Simulation summary

At the HISS level, AgZnVO$_{4}$ (I$\bar{4}$) shows a volume of the conventional unit cell of 216.4 Å³, a number of formula units Z of 2 and a volume per atom of 15.46 Å³.
At the r2SCAN+D4 level, zinc-blende AlP (F-43m) shows a volume of the conventional unit cell of 162.4 Å³ and a number of formula units Z of 4.
According to r2SCAN+D3(BJ)-ATM+SOC, TaPt (Pmma) has a volume of the conventional unit cell (4 atoms) of 64.25 Å³ and a volume per atom of 16.06 Å³.
At the GFN1-xTB (tight binding) level, SnSiGe2 (Pmm2) shows a volume of the conventional unit cell of 102.2 Å³ and a number of atoms in the cell of 4.
According to MS2, PbSnSeTe (Pmm2) has a volume of the conventional unit cell (8 atoms) of 239.5 Å³.
At the DFT-r2SCAN level, CsPrCdTe$_{3}$ (Cmcm) shows a volume of the conventional unit cell (24 atoms) of 967.2 Å³.
At the AFQMC level, CaO (F$\bar{4}$3m) shows a volume of the conventional unit cell (8 atoms) of 143.4 Å³ and a volume per atom of 17.92 Å³.
At the PBEsol+D3 level, ZnCd3STe3 (Cm) shows a volume of the conventional unit cell of 470.2 Å³ and a number of formula units Z of 2.
At the DFT-PBE level, Nb$_{5}$Mn$_{5}$Si$_{6}$ (P31m) shows a volume of the conventional unit cell (Z = 1) of 229.7 Å³ and a volume per atom of 14.35 Å³.
At the rev-vdW-DF2 level, Li$_{5}$PS$_{4}$Cl$_{2}$ (Amm2) shows a volume of the conventional unit cell (Z = 2) of 444.0 Å³.
According to MACE-MPA-0 (machine-learned potential), AuGa2 (Cmce) has a volume of the conventional unit cell (24 atoms) of 472.1 Å³ and a volume per atom of 19.67 Å³.
According to PBE+D3(BJ), gamma-InSe has a volume of the conventional unit cell (hexagonal axes, 12 atoms) of 351.9 Å³.